Computed values

At the vdW-DF-C09 level, Sc2CrN3 (I4/mmm) (remark: not the ground state) shows a mean density of states in a window of roughly ±0.2 eV centred on EF of 0.287 states/eV per atom, a spin polarisation near the Fermi level of 67.44 % and a maximum spin magnetic moment on a single atom of 2.592 Bohr magnetons.
According to DFT-PBEsol, dimanganese boride (Mn2B) (I4/mcm) has a mean density of states in a window of roughly ±0.2 eV centred on EF of 0.793 states/eV per atom.
At the DFT (LDA) level, CoCu (Pm-3m) shows a mean density of states in a window of roughly ±0.2 eV centred on EF of 0.881 states/eV per atom, a mean Fermi velocity ⟨vF⟩ of 3.208 10⁵ m/s, a spin polarisation near the Fermi level of -72.32 % and a maximum spin magnetic moment on a single atom of 1.373 Bohr magnetons.
At the r²SCAN+rVV10 level, Rb2AuBr3Cl (Amm2) shows a mean density of states in a window of roughly ±0.2 eV centred on EF of 0.436 states/eV per atom.
According to DFT-PBEsol, a La2NiSn4(1 1 0) slab (Amm2) (4.8 Å thick) has a mean density of states in a window of roughly ±0.2 eV centred on EF of 0.652 states/eV per atom.
According to DFT-PBEsol, ZrHfN2 (R-3m) has a mean density of states in a window of roughly ±0.2 eV centred on EF of 0.312 states/eV per atom, a mean Fermi velocity ⟨vF⟩ of 8.846 10⁵ m/s, a Drude ħω_p (rms average over x, y and z) of 8.227 eV, an unscreened plasma energy in the basal plane of 8.479 eV, a c-axis Drude plasma frequency of 7.698 eV and a ρ × λ (directional average) of 7.327 10⁻¹⁶ Ω m².
At the DFT-r2SCAN level, a Ti2CuAl(0 0 1) slab (P21/m) (22.5 Å thick) shows a mean density of states in a window of roughly ±0.2 eV centred on EF of 1.003 states/eV per atom.
According to DFT-r2SCAN, a Nb5Mo3(1 1 0) slab (P4/mmm) (4.5 Å thick) has a mean density of states in a window of roughly ±0.2 eV centred on EF of 1.332 states/eV per atom.
According to HSE12, the (11-20) surface of Ag4CuIn (P3m1) (8.8 Å film) (remark: doubtful) has a mean density of states in a window of roughly ±0.2 eV centred on EF of 0.336 states/eV per atom.
According to DFT-PBEsol, Sr4La2AlInO2 (I4/mmm) (lattice parameters set to Ca4La2AlInO2 values) has a mean density of states in a window of roughly ±0.2 eV centred on EF of 0.443 states/eV per atom.
According to DFT-PBEsol, CaF2-type platinum dialuminide (uniaxial ε_[111] = +2.4%, ε⊥ = 0) has a mean density of states in a window of roughly ±0.2 eV centred on EF of 0.400 states/eV per atom, a mean Fermi velocity ⟨vF⟩ of 9.796 10⁵ m/s, a strain energy Es of 6.225 meV/atom and a longitudinal stress in uniaxial tension (+) or compression (−) of 4.708 GPa.
At the DFT-PBEsol level, YNi2GeAs (I4mm) (lattice parameters set to YNi2GeP values) shows a mean density of states in a window of roughly ±0.2 eV centred on EF of 0.430 states/eV per atom.
At the DFT (LDA) level, rock-salt scandium monoselenide (+1.5% biaxial strain in (110), no Poisson relaxation) shows a mean density of states in a window of roughly ±0.2 eV centred on EF of 0.587 states/eV per atom, a mean Fermi velocity ⟨vF⟩ of 6.696 10⁵ m/s, a strain energy Es of 6.038 meV/atom and a mean in-plane stress (negative in compression) of 3.221 GPa.
At the DFT-r2SCAN level, Ga3N2As (I-4m2) shows a mean density of states in a window of roughly ±0.2 eV centred on EF of 0.073 states/eV per atom, a Voigt–Reuss–Hill shear modulus of 69.75 GPa, a modulus of elasticity (Hill average) of 178.2 GPa, an elastic constant C11 of 240.5 GPa, an elastic constant C12 of 67.93 GPa and an elastic constant C13 of 103.9 GPa.
According to DFT-HSE06, a (0001) thin film of dihafnium selenide (Hf2Se) (thickness t ≈ 12 Å) has a mean density of states in a window of roughly ±0.2 eV centred on EF of 0.996 states/eV per atom.
According to DFT-r2SCAN, NbGa (Cmcm) (under biaxial strain of -0.5% in the (010) plane) (remark: doubtful: the average over energy may be far from the value at the Fermi level itself, and can even change the other way) has a mean density of states in a window of roughly ±0.2 eV centred on EF of 0.244 states/eV per atom.
At the DFT-PBEsol level, In3BP4 (Imm2) (under biaxial strain of -2.4% in the (001) plane) shows a mean density of states in a window of roughly ±0.2 eV centred on EF of 0.171 states/eV per atom, a strain energy Es of 6.191 meV/atom and a mean in-plane stress (negative in compression) of -1.610 GPa.
At the DFT-HSE06 level, Ta2W2CN3 (Pm) shows a mean density of states in a window of roughly ±0.2 eV centred on EF of 0.207 states/eV per atom.
According to DFT-HSE06, Mo2W5 (R-3m) has a mean density of states in a window of roughly ±0.2 eV centred on EF of 0.368 states/eV per atom.
At the DFT-r2SCAN level, AuLi3 (Pm-3m) shows a mean density of states in a window of roughly ±0.2 eV centred on EF of 0.308 states/eV per atom.
According to DFT-r2SCAN, PtAuGa (P63/mmc) has a mean density of states in a window of roughly ±0.2 eV centred on EF of 0.320 states/eV per atom.
At the MGGAC level, VNi3 (P63/mmc) shows a mean density of states in a window of roughly ±0.2 eV centred on EF of 0.803 states/eV per atom.
At the optB88-vdW level, YScAg4 (Cmmm) shows a mean density of states in a window of roughly ±0.2 eV centred on EF of 0.439 states/eV per atom.
According to DFT-PBEsol, V4CrCo3 (P4/mmm) (+2% biaxial strain in (001), no Poisson relaxation) has a mean density of states in a window of roughly ±0.2 eV centred on EF of 0.990 states/eV per atom, a spin polarisation near the Fermi level of 55.76 %, a maximum spin magnetic moment on a single atom of 1.227 Bohr magnetons and a mean in-plane stress (negative in compression) of 9.410 GPa.